First-principles data

## Ag₉Al₂Sn in No. 123
DFT (r2SCAN) results
NN Ag–Al separation: 2.85 Å
Ag–Ag nearest-neighbor distance: 2.86 Å
NN Ag–Sn separation: 2.90 Å